Simulation summary

Task: estimate the r2SCAN+D3(BJ) result for a nanosheet of AgF<sub>12</sub>P<sub>2</sub> (space group No. 2) (thickness of 2 layers).
Answer: cleaving energy 0.18 J m⁻²

Task: estimate the LDA result for a nanosheet of SbScSe<sub>3</sub> (space group No. 160) (1L nanosheet).
Answer: cleaving energy 0.30 J m⁻²

Q: What does rVV10 give for a nanosheet of BaSSe (space group No. 63) (thickness of 2 layers)?
A: The cleaving energy is 0.49 J m⁻².

Task: estimate the r2SCAN+rVV10 result for a nanosheet of HfS<sub>4</sub>Ti (space group No. 12) (thickness of 2 layers).
Answer: cleaving energy 0.33 J m⁻²

Q: What does HSE06+D3 give for a nanosheet of CdPSSe<sub>2</sub> (space group No. 12) (1L nanosheet)?
A: The cleaving energy is 0.20 J m⁻².

Task: estimate the r2SCAN+D3(BJ) result for a nanosheet of germanium monophosphide (space group No. 166) (1L nanosheet).
Answer: cleaving energy 0.32 J m⁻²

Q: What does HSE06+D3 give for a nanosheet of MoReSe<sub>6</sub>Ta (space group No. 8) (thickness of 2 layers)?
A: The cleaving energy is 0.36 J m⁻².

Q: What does r2SCAN+rVV10 give for a nanosheet of At<sub>2</sub>Pb (space group No. 166) (thickness of 3 layers)?
A: The cleaving energy is 0.21 J m⁻².

Task: estimate the r2SCAN+D3(BJ) result for a nanosheet of BiSbSc<sub>2</sub>Te<sub>6</sub> (space group No. 6) (1L nanosheet).
Answer: cleaving energy 0.39 J m⁻²

Task: estimate the rVV10 result for a nanosheet of lanthanum(III) iodide (space group No. 63) (1L nanosheet).
Answer: cleaving energy 0.30 J m⁻²

Q: What does HSE06+D3 give for a nanosheet of GeSSe<sub>7</sub>Sn<sub>3</sub> (space group No. 8) (thickness of 2 layers)?
A: The cleaving energy is 0.22 J m⁻².

Task: estimate the rVV10 result for a nanosheet of tantalum(IV) selenide (space group No. 64) (thickness of 2 layers).
Answer: cleaving energy 0.48 J m⁻²

Q: What does HSE06+D3 give for a nanosheet of GaIn<sub>5</sub>S<sub>3</sub>Se<sub>3</sub> (space group No. 8) (1L nanosheet)?
A: The cleaving energy is 0.18 J m⁻².

Task: estimate the r2SCAN+D3(BJ) result for a sheet of WMoS2Se2 (space group P2/m) (1 layer).
Answer: cleaving energy 0.46 J m⁻²

Q: What does PET-OMAD-S+D3(BJ) (machine-learned potential) give for a nanosheet of HfSe<sub>4</sub>Te (space group No. 10) (thickness of 2 layers)?
A: The cleaving energy is 0.65 J m⁻².

Task: estimate the r2SCAN+D3(BJ) result for a nanosheet of Mo<sub>4</sub>Se<sub>10</sub>Ta (space group No. 1) (thickness of 2 layers).
Answer: cleaving energy 0.51 J m⁻²

Task: estimate the r2SCAN+D3(BJ) result for a sheet of Re2STe3 (space group P-1) (1 layer).
Answer: cleaving energy 0.41 J m⁻²

Q: What does rVV10 give for a nanosheet of cadmium dibromide (space group No. 166) (1L nanosheet)?
A: The cleaving energy is 0.26 J m⁻².

Q: What does BEEF-vdW give for a nanosheet of BrPoSc (space group No. 59) (thickness of 2 layers)?
A: The cleaving energy is 0.18 J m⁻².

Q: What does rev-vdW-DF2 give for a nanosheet of CdO<sub>6</sub>Sn<sub>5</sub> (space group No. 6) (1L nanosheet)?
A: The cleaving energy is 0.44 J m⁻².

Q: What does rVV10 give for a nanosheet of molybdenum(IV) telluride (space group No. 187) (thickness of 2 layers)?
A: The cleaving energy is 0.38 J m⁻².

Task: estimate the rVV10 result for a nanosheet of HfS<sub>8</sub>V<sub>2</sub>Zr (space group No. 12) (thickness of 2 layers).
Answer: cleaving energy 0.38 J m⁻²

Q: What does r2SCAN+rVV10 give for a nanosheet of MoTe<sub>8</sub>Ti<sub>2</sub>Zr (space group No. 10) (1L nanosheet) (remark: not the ground state)?
A: The cleaving energy is 0.36 J m⁻².

Q: What does r2SCAN+D3(BJ) give for a nanosheet of Ga<sub>2</sub>SeTe (space group No. 156) (thickness of 2 layers)?
A: The cleaving energy is 0.27 J m⁻².

Q: What does HSE06+D3 give for a sheet of RhBr3 (space group C2/m) (4 layers)?
A: The cleaving energy is 0.19 J m⁻².

Q: What does HSE06+D3 give for a nanosheet of LiCN<sub>4</sub>H<sub>2</sub>O (space group No. 2) (1L nanosheet)?
A: The cleaving energy is 0.71 J m⁻².

Q: What does r2SCAN+D3(BJ) give for a sheet of Cu2Te (space group Cmcm) (2 layers)?
A: The cleaving energy is 0.79 J m⁻².

Task: estimate the rVV10 result for a nanosheet of GaSbTe<sub>3</sub> (space group No. 11) (1L nanosheet).
Answer: cleaving energy 0.34 J m⁻²

Q: What does r2SCAN+D3(BJ) give for a sheet of MgGeO3 (space group P21/m) (2 layers)?
A: The cleaving energy is 0.50 J m⁻².

Task: estimate the HSE06+D3 result for a sheet of Zr2Sn2S7Se (space group Pm) (1 layer).
Answer: cleaving energy 0.22 J m⁻²

Q: What does r2SCAN+D3(BJ) give for a nanosheet of Hf<sub>2</sub>S<sub>10</sub>SnZr<sub>2</sub> (space group No. 12) (1L nanosheet)?
A: The cleaving energy is 0.32 J m⁻².

Q: What does r2SCAN+D3(BJ)-ATM give for a sheet of Mo2S3Te (space group C2/m) (1 layer)?
A: The cleaving energy is 0.30 J m⁻².